Calculated properties

Q: What does HSE give for Si5C in P3m1, no. 156 (at a pressure of 6 GPa)?
A: The calculated E_gap is 0.00 eV.

Q: What does rVV10 give for In2H2IBr3 in P3m1?
A: The calculated E_gap is 0.00 eV.

Task: estimate the HSE result for Mg4AlGa3As4O4 in P1, no. 1.
Answer: calculated E_gap 1.80 eV

Q: What does HSE give for LaNb3O6 in P6_322, no. 182?
A: The calculated E_gap is 2.14 eV.

Task: estimate the r2SCAN+rVV10 result for Cu2(NO3)4·5H2O in C2/c.
Answer: calculated E_gap 1.61 eV

Q: What does DFT-LDA give for WSCl4 in P-1, no. 2 (at a pressure of 2 GPa)?
A: The calculated E_gap is 1.52 eV.

Task: estimate the DD-r2SCANH with spin-orbit coupling result for MgZnBe2Te4 in Pc, no. 7.
Answer: calculated E_gap 2.97 eV

Task: estimate the HSE result for Co3Pt2Pd5 in P4/mmm, no. 123.
Answer: calculated E_gap 0.00 eV